DFT results

Calculations on BBe$_2$HO$_3$ (R$\bar{3}$c) with HSE06 yield a conventional cell volume (hexagonal axes) of 399.9 Å³, a number of atoms in the cell of 42 and a volume per atom of 9.522 Å³.